DFT results

r2SCAN + SOC run on Mg3TeO6 in R-3, #148, holes in the valence band (remark: The holes are so heavy that they may hop rather than move in bands, which the calculation assumes) finished: absolute Seebeck coefficient S(T = 300 K) at doping level N = 1e+18 cm⁻³ = 781 μV K⁻¹, absolute Seebeck coefficient S(T = 300 K) at doping level N = 1e+19 cm⁻³ = 583 μV K⁻¹, absolute Seebeck coefficient S(T = 300 K) at doping level N = 1e+20 cm⁻³ = 385 μV K⁻¹, absolute Seebeck coefficient S(T = 300 K) at doping level N = 1e+21 cm⁻³ = 187 μV K⁻¹
DFT-r2SCAN run on LiCrAsO in Pmma finished: magnetization M = 0.5 μB/atom
DFT-r2SCAN run on CrNi2Pt in P4/mmm, #123 finished: single-crystal elastic constant C11 = 308 GPa, single-crystal elastic constant C12 = 147 GPa, single-crystal elastic constant C13 = 150 GPa, single-crystal elastic constant C33 = 292 GPa, single-crystal elastic constant C44 = 147 GPa, single-crystal elastic constant C66 = 134 GPa
DFT-r2SCAN run on Mg4ZnCdO6 in C2, -1% uniaxial strain along [010] finished: hole effective mass (harmonic mean over directions) = 0.949 m₀, strain energy = 0.876 meV per atom, stress along the uniaxial loading direction (positive for tension) = -2.659 GPa
DFT-HSE06 run on monoclinic ZrO2, lanthanum-lanthanum pair (LaZr–LaZr) (remark: the host may rearrange around La_Zr–La_Zr(+2); the host may rearrange around La_Zr(+2)) finished: association energy (positive if bound) for Fermi level at the host's own trapped hole's level = 0.54 eV
DFT-r2SCAN run on TiNiB in Cmcm, #63 finished: ε2 at 3 eV excluding the intraband (Drude) term = 19, ε2 at 5 eV excluding the intraband (Drude) term = 8.9
r2SCAN+rVV10 run on AgOF2 in C2 finished: mean force-constant self-term for Ag = 220 N/m, mean force-constant self-term for O = 405 N/m, mean force-constant self-term for F = 97 N/m
r2SCAN+rVV10 run on Cs3MnZr7Cl20 in R-3c, #167 finished: barycentre of the filled part of the Cl 3p band referenced to the valence band edge Ev = -4.42 eV
DFT-r2SCAN run on La2Cu2AsO2S in P4mm, #99 finished: real relative permittivity (n² − k²) at 633 nm = 6.0, imaginary relative permittivity (2nk) at 633 nm = 0.85
DFT-HSE06 run on AgHg2InTe2Se2 in Fmm2 finished: volume per atom = 32 A^3/atom
r2SCAN+U run on Rb5Ce2Cl12 in C2/m, #12 finished: magnetization = 0.019 T, spin polarisation P(EF) = 100 %
DFT-HSE06 run on Ca6Co3ScO12 in C2 finished: computed minimum direct energy gap = 2.75 eV